First-principles data

Calculations on Y4Ru3Pd (space group P4/mmm) with r²SCAN yield an imaginary part of the dielectric constant due to interband transitions at 3 eV of 11 and an imaginary part of the dielectric constant due to interband transitions at 5 eV of 9.1.

With HSE, we obtain for TaMn4Ru (space group F-43m) a lowest zone-center optical phonon frequency (negative if imaginary) of 154.2 cm-1.

With r²SCAN, we obtain for FeSi5 (space group I4/mcm) (-3% biaxial strain in the (001) plane) a strain along the (001) plane normal of 1.405 %.

Calculations on MgGaF5 (space group C222_1) with G0W0 with the Bethe-Salpeter equation (from r2SCAN) yield an energy of the lowest-lying direct excitonic state at the G₀W₀+BSE level of 9.52 eV and a calculated electron–hole binding energy counted in the optical gap E_opt of 1.64 eV.

Calculations on TiRh2Al3 (space group P4/mmm) ((001)-plane biaxial strain: +1.5%) with r2SCAN+rVV10 yield a D(E) averaged from about 0.2 eV below to about 0.2 eV above EF of 0.367 states/eV per atom, an E_strain of 4.722 meV per atom and a direction-averaged in-plane stress σip (positive for tension) of 3.656 GPa.

With HSE, we obtain for RbNaGeO3 (space group Pna2_1) a calculated Eg of 5.02 eV.

With r2SCAN with HSE06 band edges, we obtain for an O dopant on a Sb site in RhSb2 (space group P2_1/c) (Wyckoff position 4e at (0.16, 0.14, 0.83)) (remark: further charges may be stable) a (1+/1−) thermodynamic transition level above the valence band edge of 0.02 eV and a (1+/1−) thermodynamic transition level below the conduction band edge of 0.10 eV.

With GGA-PBEsol, we obtain for a S dopant on an O site in H2Cu3O2F4 (space group P2_1/c) (site fraction 1/8) (remark: not the ground state; doubtful: the moment doesn't fit the electron count, so bands are partly filled on this k-mesh) a total magnetic moment per cell of 11.65 μ_B and a largest atomic spin magnetic moment of 0.697 μ_B.